Crystal & Symmetry & Method & Shear modulus [GPa] & Young's modulus [GPa] & Poisson ratio & Density [g/cm³] & Hydrostatic bulk modulus [GPa] & Universal anisotropy index \\
\hline
La2AsSe & R-3m & r²SCAN+rVV10 & 41.6 & 105 & 0.26 & 6.23 & 73.4 & 1.5 \\